First-principles data

[HSE06 with spin–orbit coupling] Ca₃SiO [Pnma, #62]: undoped conductivity over relaxation time (a, 300 K) = 8.7e-06 ×10¹⁸ per Ω m s, undoped conductivity over relaxation time (a, 600 K) = 0.013 ×10¹⁸ per Ω m s, undoped conductivity over relaxation time (a, 900 K) = 0.18 ×10¹⁸ per Ω m s
[DFT-r2SCAN] Lu4Sc2Hf4C8Bi [P2/m]: volume = 16 Å³/atom
[r²SCAN+U] FeV₅O₁₂ [P1, #1]: elastic constant (C24) = 3.7 GPa, elastic constant (C25) = -5.3 GPa, elastic constant (C26) = 12.9 GPa, elastic constant (C34) = 6.5 GPa, elastic constant (C35) = 10.8 GPa, elastic constant (C36) = -4.9 GPa
[DFT-r2SCAN] h-MgO, (112̄0) biaxial strain, ε∥ = +1.5%, ε⊥ = 0: mean distance to the nearest neighbour = 2.023 Å, shortest distance from O to its first shell of neighbours = 2.023 Å, longest distance from O to its first shell of neighbours = 2.119 Å
[r²SCAN+rVV10] MgNiIn₄Al₄F₃₀ [P1̄, #2]: formation energy = -3.2 eV/atom
[DFT-r2SCAN] Pd₂Pt₄Au [C2/m, #12]: states at Fermi level with spin-orbit coupling = 1.37 per eV per atom
[DFT-r2SCAN] Cu₄Zn₂Sn₂Se₇S [P1, #1], at 3 GPa: lowest optical phonon at the zone centre (negative if imaginary) = 37.99 cm⁻¹
[r²SCAN+rVV10] Y8GaTe4Se3 [R-3m]: electrons per atom (filled shells, Te 5s) = 1.6, band centre from the Fermi level (filled shells, Te 5s) = -12.60 eV, electrons per atom (filled shells, Te 5p) = 4.6, band centre from the Fermi level (filled shells, Te 5p) = -4.20 eV, electrons per atom (filled shells, Se 4p) = 4.6, band centre from the Fermi level (filled shells, Se 4p) = -5.18 eV
[optB88-vdW] YZn2Ga2 [I4/mmm] (remark: doubtful: differences from other cells or methods may come from unequal k-meshes, smearings or other settings): density of states within about 0.4 eV of the Fermi level = 0.263 states/eV per atom
[derived from AMSET without the carriers' screening of phonons (r²SCAN's bands fitted to HSE06's, with spin-orbit coupling), and from the phonons' Boltzmann equation (r²SCAN)] BiAlTeO6 [P312]: peak figure of merit with electrons at 900 K for the lattice scaled from 300 K = 0.0941
[DFT-r2SCAN] Ce₂Al₃Ge₄ [Cmce, #64]: magnetisation = 0.14 T, spin polarisation at Fermi level = 36 %
[DFT-r2SCAN] NaPt [P6̄m2, #187]: shear modulus = 42 GPa, Young's modulus = 110 GPa
[DFT-r2SCAN] ZrTa₂N [P4/nmm, #129]: field gradient Vzz (Zr) = -7.30 ×10²¹ V/m², field gradient's asymmetry (Zr) = 0.00, quadrupole coupling size (Zr) = 31.1 MHz, highest NQR line (Zr) = 9.32 MHz, field gradient Vzz (N) = -2.20 ×10²¹ V/m², field gradient's asymmetry (N) = 0.00
[DFT-r2SCAN] Y₃Cu₂Al₉ [Immm, #71]: absorption of a small sphere in water (400 to 700 nm) = 11 μm²/μm³, absorption of a small sphere in water (700 to 1350 nm) = 4.0 μm²/μm³
[DFT-r2SCAN] PdCuGe [C2/m, #12]: plasma frequency = 4.98 eV, rms Fermi velocity = 7.62 ×10⁵ m/s, resistivity times mean free path = 15.8 ×10⁻¹⁶ Ω m², lowest plasma frequency = 4.45 eV, highest plasma frequency = 5.61 eV, resistivity times mean free path along best axis = 12.5 ×10⁻¹⁶ Ω m²
[DFT-r2SCAN] WNi₁₄Ge [P4/mmm, #123]: volume = 11 Å³/atom